First-principles data

When Cs2NaUOF5 (I4mm) is calculated with r²SCAN+U shifted to the HSE06 gap, the onset of direct absorption at 1 per μm is 3.69 eV, the calculated onset above band gap is 0.05 eV, the onset of direct absorption at 10 per μm is 5.74 eV, the direct absorption at 589 nm is 0.00 per μm and the efficiency of an ideal solar cell 0.5 μm thick by direct absorption is 0.2 %.
We ran r²SCAN+rVV10 shifted to the HSE06 gap on triclinic C7H10CuO10 (P-1) and found that its onset of direct absorption at 1 per μm is 5.08 eV, its calculated onset above band gap is 0.91 eV, its onset of direct absorption at 10 per μm is 5.90 eV, its direct absorption at 589 nm is 0.00 per μm and its efficiency of an ideal solar cell 0.5 μm thick by direct absorption is 0.0 %.
We ran r²SCAN+U+rVV10 shifted to the HSE06 gap on tetragonal Br1 Cl2 Mn1 Tl1 (P4/mmm) and found that its onset of direct absorption at 1 per μm is 4.84 eV, its calculated onset above band gap is 0.24 eV, its onset of direct absorption at 10 per μm is 5.11 eV, its direct absorption at 589 nm is 0.00 per μm and its efficiency of an ideal solar cell 0.5 μm thick by direct absorption is 0.0 %.
We ran r²SCAN+rVV10 shifted to the HSE06 gap on triclinic C18H20CuN6O14 (P-1) and found that its onset of direct absorption at 1 per μm is 3.32 eV, its calculated onset above band gap is 0.39 eV, its onset of direct absorption at 10 per μm is 3.46 eV, its direct absorption at 589 nm is 0.00 per μm and its efficiency of an ideal solar cell 0.5 μm thick by direct absorption is 2.5 %.
We ran r²SCAN shifted to the HSE06 gap on orthorhombic I1 Np1 O5 (Pna21) and found that its onset of direct absorption at 1 per μm is 3.97 eV, its calculated onset above band gap is 0.02 eV, its direct absorption at 589 nm is 0.00 per μm and its efficiency of an ideal solar cell 0.5 μm thick by direct absorption is 0.0 %.
When monoclinic Ca2 O6 Pa1 Rb3 (C2/m) is calculated with r²SCAN shifted to the HSE06 gap, the onset of direct absorption at 1 per μm is 5.40 eV, the calculated onset above band gap is 0.10 eV, the onset of direct absorption at 10 per μm is 6.27 eV, the direct absorption at 589 nm is 0.00 per μm and the efficiency of an ideal solar cell 0.5 μm thick by direct absorption is 0.0 %.
We ran r²SCAN+U shifted to the HSE06 gap on triclinic Cd1 Ni1 O6 Te2 (P1) and found that its onset of direct absorption at 1 per μm is 4.03 eV, its calculated onset above band gap is 0.26 eV, its onset of direct absorption at 10 per μm is 4.27 eV, its direct absorption at 589 nm is 0.00 per μm and its efficiency of an ideal solar cell 0.5 μm thick by direct absorption is 0.1 %.
When triclinic C7H14CdN2O11P2 (P-1) is calculated with r²SCAN+rVV10 shifted to the HSE06 gap, the onset of direct absorption at 1 per μm is 3.76 eV, the calculated onset above band gap is 0.01 eV, the onset of direct absorption at 10 per μm is 3.81 eV, the direct absorption at 589 nm is 0.00 per μm and the efficiency of an ideal solar cell 0.5 μm thick by direct absorption is 0.4 %.
When rhombohedral F6 Mn1 Zn2 (R3) is calculated with r²SCAN+U shifted to the HSE06 gap, the onset of direct absorption at 1 per μm is 5.67 eV, the calculated onset above band gap is 1.58 eV, the onset of direct absorption at 10 per μm is 7.71 eV, the direct absorption at 589 nm is 0.00 per μm and the efficiency of an ideal solar cell 0.5 μm thick by direct absorption is 0.0 %.
We ran r²SCAN shifted to the HSE06 gap on tetragonal Lu1 Mo4 Na5 O16 (I41/a) and found that its onset of direct absorption at 1 per μm is 5.39 eV, its calculated onset above band gap is 0.10 eV, its onset of direct absorption at 10 per μm is 5.53 eV, its direct absorption at 589 nm is 0.00 per μm and its efficiency of an ideal solar cell 0.5 μm thick by direct absorption is 0.0 %.
When monoclinic Ac2 Ce1 O6 Rb2 (C2/m) is calculated with r²SCAN shifted to the HSE06 gap, the onset of direct absorption at 1 per μm is 4.46 eV, the calculated onset above band gap is 0.27 eV, the onset of direct absorption at 10 per μm is 4.76 eV, the direct absorption at 589 nm is 0.00 per μm and the efficiency of an ideal solar cell 0.5 μm thick by direct absorption is 0.0 %.
When rhombohedral Gd1 O12 Sb5 (R-3m) is calculated with r²SCAN shifted to the HSE06 gap, the onset of direct absorption at 1 per μm is 4.94 eV, the calculated onset above band gap is 0.26 eV, the onset of direct absorption at 10 per μm is 5.17 eV, the direct absorption at 589 nm is 0.00 per μm and the efficiency of an ideal solar cell 0.5 μm thick by direct absorption is 0.0 %.
We ran r²SCAN shifted to the HSE06 gap on tetragonal F12 Li1 Na3 Ti2 (P-421c) and found that its onset of direct absorption at 1 per μm is 7.26 eV, its calculated onset above band gap is 0.04 eV, its onset of direct absorption at 10 per μm is 7.34 eV, its direct absorption at 589 nm is 0.00 per μm and its efficiency of an ideal solar cell 0.5 μm thick by direct absorption is 0.0 %.
When rhombohedral F6 K2 Sc1 Tl1 (R-3) is calculated with r²SCAN shifted to the HSE06 gap, the onset of direct absorption at 1 per μm is 6.11 eV, the calculated onset above band gap is 0.02 eV, the onset of direct absorption at 10 per μm is 6.44 eV, the direct absorption at 589 nm is 0.00 per μm and the efficiency of an ideal solar cell 0.5 μm thick by direct absorption is 0.0 %.
When monoclinic Co6 F11 O1 (Cm) is calculated with r²SCAN+U shifted to the HSE06 gap, the onset of direct absorption at 1 per μm is 2.85 eV, the calculated onset above band gap is 0.13 eV, the direct absorption at 589 nm is 0.00 per μm and the efficiency of an ideal solar cell 0.5 μm thick by direct absorption is 5.6 %.
When triclinic Cl2 Ni5 O12 Se4 (P-1) is calculated with r²SCAN+U shifted to the HSE06 gap, the onset of direct absorption at 1 per μm is 4.53 eV, the calculated onset above band gap is 0.35 eV, the onset of direct absorption at 10 per μm is 5.19 eV, the direct absorption at 589 nm is 0.00 per μm and the efficiency of an ideal solar cell 0.5 μm thick by direct absorption is 0.0 %.
When trigonal Ce1 Nb2 O8 Rb3 (P-3m1) is calculated with r²SCAN+U shifted to the HSE06 gap, the onset of direct absorption at 1 per μm is 6.28 eV, the calculated onset above band gap is 2.84 eV, the onset of direct absorption at 10 per μm is 6.88 eV, the direct absorption at 589 nm is 0.00 per μm and the efficiency of an ideal solar cell 0.5 μm thick by direct absorption is 0.3 %.
When rhombohedral Ag2 F6 Pt1 (R-3) is calculated with r²SCAN+rVV10 shifted to the HSE06 gap, the onset of direct absorption at 1 per μm is 4.26 eV, the calculated onset above band gap is 0.07 eV, the onset of direct absorption at 10 per μm is 4.34 eV, the direct absorption at 589 nm is 0.00 per μm and the efficiency of an ideal solar cell 0.5 μm thick by direct absorption is 0.0 %.
When tetragonal Bi1 Nb1 O4 (I41/a) is calculated with r²SCAN shifted to the HSE06 gap, the onset of direct absorption at 1 per μm is 4.25 eV, the calculated onset above band gap is 0.22 eV, the onset of direct absorption at 10 per μm is 4.28 eV, the direct absorption at 589 nm is 0.00 per μm and the efficiency of an ideal solar cell 0.5 μm thick by direct absorption is 0.0 %.
We ran r²SCAN+U shifted to the HSE06 gap on CsUCl6 (R-3m) and found that its onset of direct absorption at 1 per μm is 3.91 eV, its calculated onset above band gap is 0.21 eV, its onset of direct absorption at 10 per μm is 4.26 eV, its direct absorption at 589 nm is 0.00 per μm and its efficiency of an ideal solar cell 0.5 μm thick by direct absorption is 0.1 %.
When orthorhombic Am1 Ca1 Fe1 O4 (Cmc21) is calculated with r²SCAN+U shifted to the HSE06 gap, the onset of direct absorption at 1 per μm is 2.85 eV, the calculated onset above band gap is 0.05 eV, the onset of direct absorption at 10 per μm is 3.01 eV, the direct absorption at 589 nm is 0.00 per μm and the efficiency of an ideal solar cell 0.5 μm thick by direct absorption is 6.3 %.
When AgNiAlF6 (P-31c) is calculated with r²SCAN+U shifted to the HSE06 gap, the onset of direct absorption at 1 per μm is 5.37 eV, the calculated onset above band gap is 0.47 eV, the onset of direct absorption at 10 per μm is 5.50 eV, the direct absorption at 589 nm is 0.00 per μm and the efficiency of an ideal solar cell 0.5 μm thick by direct absorption is 0.0 %.
We ran r²SCAN+rVV10 shifted to the HSE06 gap on trigonal As1 F6 K1 Pb1 (P3) and found that its onset of direct absorption at 1 per μm is 6.68 eV, its calculated onset above band gap is 0.73 eV, its onset of direct absorption at 10 per μm is 6.70 eV, its direct absorption at 589 nm is 0.00 per μm and its efficiency of an ideal solar cell 0.5 μm thick by direct absorption is 0.0 %.
When C19H17ClO (P21) is calculated with r²SCAN+rVV10 shifted to the HSE06 gap, the onset of direct absorption at 1 per μm is 4.12 eV, the calculated onset above band gap is 0.00 eV, the onset of direct absorption at 10 per μm is 4.16 eV, the direct absorption at 589 nm is 0.00 per μm and the efficiency of an ideal solar cell 0.5 μm thick by direct absorption is 0.0 %.
When monoclinic Ge2 N2 O1 (Cc) is calculated with r²SCAN shifted to the HSE06 gap, the onset of direct absorption at 1 per μm is 4.75 eV, the calculated onset above band gap is 0.50 eV, the onset of direct absorption at 10 per μm is 5.57 eV, the direct absorption at 589 nm is 0.00 per μm and the efficiency of an ideal solar cell 0.5 μm thick by direct absorption is 0.0 %.
When C12H8Br2N2O2Ru (Pc) is calculated with r²SCAN+rVV10 shifted to the HSE06 gap, the onset of direct absorption at 1 per μm is 3.19 eV, the calculated onset above band gap is 0.11 eV, the onset of direct absorption at 10 per μm is 3.38 eV, the direct absorption at 589 nm is 0.00 per μm and the efficiency of an ideal solar cell 0.5 μm thick by direct absorption is 2.4 %.
We ran r²SCAN+U shifted to the HSE06 gap on rhombohedral Cr1 Fe3 O8 Zn2 (R-3m) and found that its onset of direct absorption at 1 per μm is 3.07 eV, its calculated onset above band gap is 0.20 eV, its onset of direct absorption at 10 per μm is 3.93 eV, its direct absorption at 589 nm is 0.00 per μm and its efficiency of an ideal solar cell 0.5 μm thick by direct absorption is 3.5 %.
We ran r²SCAN+U shifted to the HSE06 gap on orthorhombic Co1 Lu1 O3 Rb1 (Cmcm) and found that its onset of direct absorption at 1 per μm is 3.61 eV, its calculated onset above band gap is 0.03 eV, its onset of direct absorption at 10 per μm is 5.10 eV, its direct absorption at 589 nm is 0.00 per μm and its efficiency of an ideal solar cell 0.5 μm thick by direct absorption is 0.7 %.
We ran r²SCAN shifted to the HSE06 gap on Ba2(C3O3N3)(OCN) (P-1) and found that its onset of direct absorption at 1 per μm is 5.86 eV, its calculated onset above band gap is 0.12 eV, its onset of direct absorption at 10 per μm is 6.05 eV, its direct absorption at 589 nm is 0.00 per μm and its efficiency of an ideal solar cell 0.5 μm thick by direct absorption is 0.0 %.
We ran r²SCAN+rVV10 shifted to the HSE06 gap on tetragonal Br2 O2 Sr2 Zn1 (I4/mmm) and found that its onset of direct absorption at 1 per μm is 5.10 eV, its calculated onset above band gap is 1.84 eV, its onset of direct absorption at 10 per μm is 5.62 eV, its direct absorption at 589 nm is 0.00 per μm and its efficiency of an ideal solar cell 0.5 μm thick by direct absorption is 0.0 %.
We ran r²SCAN shifted to the HSE06 gap on monoclinic K1 Na1 O4 Sb2 (C2) and found that its onset of direct absorption at 1 per μm is 3.23 eV, its calculated onset above band gap is 0.23 eV, its onset of direct absorption at 10 per μm is 4.32 eV, its direct absorption at 589 nm is 0.00 per μm and its efficiency of an ideal solar cell 0.5 μm thick by direct absorption is 2.5 %.
When tetragonal Cd1 Ga4 Mn1 S8 (P-4) is calculated with r²SCAN shifted to the HSE06 gap, the onset of direct absorption at 1 per μm is 3.53 eV, the calculated onset above band gap is 0.17 eV, the onset of direct absorption at 10 per μm is 4.19 eV, the direct absorption at 589 nm is 0.00 per μm and the efficiency of an ideal solar cell 0.5 μm thick by direct absorption is 1.3 %.